Computed values

According to r2SCAN+rVV10, La₂ZnSe₄ (Fd3̄m) has a vibrational contribution to the entropy at 50 K of 46.9 J/(mol K), a vibrational contribution to the entropy at 100 K of 122.5 J/(mol K), a vibrational contribution to the entropy at 200 K of 228.2 J/(mol K), a vibrational contribution to the entropy at 298 K of 294.7 J/(mol K), a vibrational contribution to the entropy at 600 K of 415.1 J/(mol K) and a vibrational contribution to the entropy at 1000 K of 503.3 J/(mol K).
At the DFT-r2SCAN level, Y₆In₂BO (Fm3̄m) shows an energy above the convex hull of 0.0 meV/atom, a cohesive energy (E_coh) of 4.93 eV per atom, a density of states at the Fermi level of 0.34 per eV per atom, a γ_band of 8.1 mJ/(mol K²) and a density ρ of 5.53 g/cc.
According to r2SCAN+rVV10, LaScSb2 (R-3m) has an energy above the convex hull of 30 meV/atom, a cohesive energy (E_coh) of 4.80 eV per atom, a density of states at the Fermi level of 0.13 per eV per atom, a γ_band of 1.24 mJ/(mol K²), a density ρ of 5.96 g/cc and a formation enthalpy with spin-orbit coupling of -1.299 eV per atom.
According to r2SCAN, quasi-harmonic to first order, at constant pressure, with the electrons' part, if any, LiCu₃ (Pm3̄m) has a heat capacity at constant pressure at 300 K (r2SCAN) of 92.8 J/(mol K).
According to a learned potential, quasi-harmonic to first order, at constant pressure, without any electrons' part, on a structure that the potential relaxed and DFT didn't, La2CeZr2W3N12 (I41/acd) has a molar heat capacity C_p at 300 K using a machine-learning force field of 378 J/(mol K).
At the DFT-r2SCAN level, KLi₄Pd₃F₁₂ (Im3̄) shows a vibrational contribution to the entropy at 50 K of 28 J/(mol K), a vibrational contribution to the entropy at 100 K of 112 J/(mol K), a vibrational contribution to the entropy at 200 K of 304 J/(mol K), a vibrational contribution to the entropy at 298 K of 460 J/(mol K), a vibrational contribution to the entropy at 600 K of 778 J/(mol K) and a vibrational contribution to the entropy at 1000 K of 1026 J/(mol K).
According to DFT-PBEsol, BaAgP (P-6m2) has a S at 298.15 K of 119.97 J/(mol K).
At the DFT-r2SCAN level, Mg₂Pd₃Zn (P4/mmm) shows an energy above the convex hull of 8 meV/atom, a cohesive energy (E_coh) of 3.54 eV per atom, a density of states at the Fermi level of 0.25 per eV per atom, a γ_band of 3.48 mJ/(mol K²) and a density ρ of 7.95 g/cc.
According to first-order quasi-harmonic phonons in HSE06 (with r2SCAN's k-mesh correction), Al₂SbP (P4̄m2) has a HSE06 bulk modulus (Reuss average) at 300 K of 69.0 GPa, an α_L (directional avg., 300 K, HSE06) of 4.0 ×10⁻⁶ K⁻¹, an average Grüneisen parameter at 300 K (HSE06) of 0.57, a specific heat at constant pressure at 300 K calculated with HSE06 of 87.2 J/(mol K), a rate of pressure rise with temperature at constant volume (HSE06, 300 K) of 0.83 MPa/K and a mean atomic volume at 300 K from the HSE06 hybrid functional with lattice vibrations included of 24.75 A^3/atom.
At the PBEsol+DMFT level, Zr₃Cu₂NiGa₃ (P6̄2m) shows a coefficient of the T-linear term in the electronic heat capacity of 10.431 mJ/(mol K²).
According to r2SCAN+U, AgCr₃O₈ (C2/m) has a vibrational contribution to the entropy at 50 K of 22 J/(mol K), a vibrational contribution to the entropy at 100 K of 68 J/(mol K), a vibrational contribution to the entropy at 200 K of 163 J/(mol K), a vibrational contribution to the entropy at 298 K of 241 J/(mol K), a vibrational contribution to the entropy at 600 K of 413 J/(mol K) and a vibrational contribution to the entropy at 1000 K of 556 J/(mol K).
According to DFT-r2SCAN, PdPt₄Zn (P1̄) has an energy above the convex hull of 56 meV/atom, a cohesive energy (E_coh) of 4.93 eV per atom, a density of states at the Fermi level of 1.02 per eV per atom, a γ_band of 14.52 mJ/(mol K²), a density ρ of 17.65 g/cc and a formation enthalpy with spin-orbit coupling of -0.207 eV per atom.
According to PBEsol+DMFT, the (001) surface of NbNi2 (I4/mmm) (11.7 Å film) has a coefficient of the T-linear term in the electronic heat capacity of 5.202 mJ/(mol K²).
According to PBEsol+DMFT, W₂MoCrN₄ (P6̄2m) has a coefficient of the T-linear term in the electronic heat capacity of 13.960 mJ/(mol K²).
At the a learned potential, quasi-harmonic to first order, at constant pressure, without any electrons' part, on a structure that the potential relaxed and DFT didn't level, MnAl₂O₅ (Cmcm) shows a molar heat capacity C_p at 300 K using a machine-learning force field of 134.4 J/(mol K).
According to r2SCAN+rVV10, Cs3In2Br7 (I4/mmm) has an energy above the convex hull of 43 meV/atom, a cohesive energy (E_coh) of 3.00 eV per atom, a density of states at the Fermi level of 0.17 per eV per atom, a γ_band of 4.8 mJ/(mol K²) and a density ρ of 4.30 g/cc.
At the r2SCAN+rVV10 level, VWSe2S2 (P-6m2) shows a constant-volume heat capacity at 50 K of 25.8 J/(mol K), a constant-volume heat capacity at 100 K of 67.8 J/(mol K), a constant-volume heat capacity at 200 K of 115.2 J/(mol K), a constant-volume heat capacity at 298 K of 132.0 J/(mol K), a constant-volume heat capacity at 600 K of 144.6 J/(mol K) and a constant-volume heat capacity at 1000 K of 148.2 J/(mol K).
According to DFT-r2SCAN, Sc₃Al₂Ge₄ (C2/m) has an energy above the convex hull of 12 meV/atom, a cohesive energy (E_coh) of 4.48 eV per atom, a density of states at the Fermi level of 0.32 per eV per atom, a γ_band of 6.84 mJ/(mol K²) and a density ρ of 4.69 g/cc.
According to DFT-r2SCAN, Ir3Zn (I4/mmm) has an energy above the convex hull of 41 meV/atom, a cohesive energy (E_coh) of 5.79 eV per atom, a density of states at the Fermi level of 0.50 per eV per atom, a γ_band of 4.68 mJ/(mol K²), a density ρ of 19.07 g/cc and a formation enthalpy with spin-orbit coupling of -0.076 eV per atom.
At the DFT-r2SCAN level, Cu₂MgMnS₄ (I4̄2m) shows a constant-volume heat capacity at 50 K of 49.6 J/(mol K), a constant-volume heat capacity at 100 K of 104.0 J/(mol K), a constant-volume heat capacity at 200 K of 161.6 J/(mol K), a constant-volume heat capacity at 298 K of 180.0 J/(mol K), a constant-volume heat capacity at 600 K of 194.4 J/(mol K) and a constant-volume heat capacity at 1000 K of 197.6 J/(mol K).
According to DFT-r2SCAN, LaYIr₄ (F4̄3m) has an energy above the convex hull of 28 meV/atom, a cohesive energy (E_coh) of 6.89 eV per atom, a density of states at the Fermi level of 0.40 per eV per atom, a γ_band of 5.70 mJ/(mol K²), a density ρ of 14.93 g/cc and a formation enthalpy with spin-orbit coupling of -0.800 eV per atom.
At the DFT-r2SCAN level, RhPt3 (I4/mmm) shows an energy above the convex hull of 0.0 meV/atom, a cohesive energy (E_coh) of 5.65 eV per atom, a density of states at the Fermi level of 1.27 per eV per atom, a γ_band of 12.00 mJ/(mol K²), a density ρ of 19.07 g/cc and a formation enthalpy with spin-orbit coupling of -0.028 eV per atom.
At the DFT-PBEsol level, Ba₂CaSe₃ (P3̄m1) shows an isobaric heat capacity at 300 K of 148.56 J/(mol K), a S at 298.15 K of 254.76 J/(mol K), an orientationally averaged refractive index in the long-wavelength limit of 2.391 and a signed birefringence (n_ε − n_ω) of 0.018.
According to DFT-r2SCAN, Co₂CuGe₂ (Pmma) has an energy above the convex hull of 25 meV/atom, a cohesive energy (E_coh) of 4.28 eV per atom, a density of states at the Fermi level of 0.41 per eV per atom, a γ_band of 4.80 mJ/(mol K²) and a density ρ of 8.62 g/cc.
According to r2SCAN+rVV10, Ba₃AcS₄ (Cmmm) has an energy above the convex hull of 4 meV/atom, a cohesive energy (E_coh) of 5.28 eV per atom, a density of states at the Fermi level of 0.25 per eV per atom, a γ_band of 4.72 mJ/(mol K²), a density ρ of 5.11 g/cc and a formation enthalpy with spin-orbit coupling of -2.422 eV per atom.
At the r2SCAN+rVV10 level, PbSe₃ (Pnma) shows an energy above the convex hull of 99 meV/atom, a cohesive energy (E_coh) of 3.04 eV per atom, a density of states at the Fermi level of 0.013 per eV per atom, a γ_band of 0.12 mJ/(mol K²), a density ρ of 6.48 g/cc and a formation enthalpy with spin-orbit coupling of -0.186 eV per atom.
At the PBEsol+DMFT level, a (001) slab of TbNiAl₂ (Cmcm) (3.4 Å slab) shows a coefficient of the T-linear term in the electronic heat capacity of 8.268 mJ/(mol K²).
According to DFT-r2SCAN, In14GaSn (P4/mmm) has a cohesive energy (E_coh) of 2.45 eV per atom, a density of states at the Fermi level of 0.45 per eV per atom, a γ_band of 17.1 mJ/(mol K²), a density ρ of 7.20 g/cc and a formation enthalpy with spin-orbit coupling of 0.034 eV per atom.
At the DFT-r2SCAN level, Sr2Pd3ZnGa4 (P-4m2) shows an energy above the convex hull of 30 meV/atom, a cohesive energy (E_coh) of 3.53 eV per atom, a density of states at the Fermi level of 0.45 per eV per atom, a γ_band of 10.7 mJ/(mol K²) and a density ρ of 6.95 g/cc.
According to DFT-r2SCAN, SrZrSi2O7 (P21/c) has a constant-volume heat capacity at 50 K of 29 J/(mol K), a constant-volume heat capacity at 100 K of 78 J/(mol K), a constant-volume heat capacity at 200 K of 146 J/(mol K), a constant-volume heat capacity at 298 K of 187 J/(mol K), a constant-volume heat capacity at 600 K of 242 J/(mol K) and a constant-volume heat capacity at 1000 K of 262 J/(mol K).
At the DFT-r2SCAN level, K₂TaNbO₆ (R3m) shows a minimum optical phonon frequency ω_min at the Γ point (imaginary modes negative) of 146.8 cm^-1, a direction-averaged CLTE at 300 K of 2.744 ×10⁻⁶ K⁻¹, a Grüneisen constant γ at 300 K of 0.469, an isobaric heat capacity at 300 K of 199.8 J/(mol K) and a S at 298.15 K of 205.1 J/(mol K).
According to a learned potential, harmonic, at constant volume, on a structure that the potential relaxed and DFT didn't, CsMnVO₄ (R3̄) has a harmonic heat capacity at 298 K by a learned potential of 137.2 J/(mol K).